First-principles data

## Br6 Li1 Os1 Rb1 (space group P312)
r2SCAN+rVV10 results
energy above hull (E<sub>hull</sub>): 73 meV/atom
cohesive energy: 3.13 eV atom⁻¹
mass per unit volume: 4.33 g/cm^3
SOC-corrected formation energy: -0.922 eV atom⁻¹